Calculated properties

Formula, Symmetry, Method, Remark, Result
Na3LiNpO5, Cm, MACE-MPA-0 (machine-learned potential), -, cell volume V (20 atoms) 262.4 Å³
B11 TiAu, P4/nmm, r2SCAN, -, cell volume V (Z = 2) 67.32 Å³
AlBBaO₄, "Cm, monoclinic", r2SCAN, -, cell volume V (Z = 2) 189.7 Å³
C19H15O2P, P-1, r2SCAN+rVV10, -, cell volume V 726.7 Å³; number of atoms in the cell 74
O₆SnSr₂Ta, "Fm-3m, cubic", r2SCAN, -, cell volume V (40 atoms) 573.5 Å³; volume per atom 14.34 Å³
hexagonal WO3, P6/mmm, r2SCAN+rVV10, -, cell volume V 180.1 Å³; number of atoms in the cell 12
Ag6MnTaSe8, F-43m, r2SCAN, -, cell volume V (64 atoms) 1917 Å³
Pb2CoCdO4, P4/mmm, PBEsol, doubtful, cell volume V 121.1 Å³; number of atoms in the cell 8